Simulation summary

| Formula | Space group | Theory | Result |
|---|---|---|---|
| Sn5Ge3Si2 | Cm | GFN1-xTB (tight binding) | unit-cell volume 558.4 Å³; number of formula units Z 2 |
| tetragonal Hf<sub>3</sub>Si<sub>2</sub> | P4/mbm | OFR2 | unit-cell volume 176.4 Å³; number of formula units Z 2; volume per atom 17.64 Å³ |